First-principles data

r2SCAN+rVV10+SOC predicts that Nb₂Te [P4/nmm] has a volume of 21.6 Å³ per atom. DFT (r2SCAN) predicts that MgZn₃Hg₂S₂Se₄ [Cm] has a volume of 24.3 Å³ per atom. r2SCAN+U predicts that BaNi2Cl6 [P21/c] has a volume of 24.7 Å³ per atom. DFT (r2SCAN) gives Hf5InSb3 [P63/mcm] a volume of 21.3 Å³ per atom. r2SCAN+rVV10 predicts that RbIn2AcI6 [R3] has a volume of 49.0 Å³ per atom. DFT (r2SCAN) gives LaPdPtGe2 [C2] a volume of 19.7 Å³ per atom. optB88-vdW predicts that CaFe₂SiP [I4mm] has a volume of 14.9 Å³ per atom. r2SCAN+D3(BJ)-ATM predicts that chalcopyrite magnesium silicon arsenide has a volume of 23.1 Å³ per atom. r2SCAN+rVV10 gives C₈H₁₄NO₇V [P1̄] a volume of 8.9 Å³ per atom. r2SCAN+rVV10 predicts that Sb₄O₆I [C2/m] has a volume of 18.4 Å³ per atom. DFT (r2SCAN) predicts that In2TeS5 [P1] has a volume of 29.0 Å³ per atom. DFT (LDA) predicts that CsCl-type RuSi [Pm-3m] has a volume of 12.2 Å³ per atom. GFN1-xTB (tight binding) predicts that Si3GeC4 [Cm] (Cm order with 38% unlike pairs) has a volume of 11.5 Å³ per atom. rev-vdW-DF2 gives K₄Se₃S [P3m1] a volume of 32.7 Å³ per atom. PET-OMat-S (machine-learned potential) gives tetragonal Mn₃Ga (+1% [001] uniaxial strain) a volume of 12.5 Å³ per atom. DFT (r2SCAN) predicts that Mn₅Ga₃ [Cmmm] has a volume of 14.2 Å³ per atom.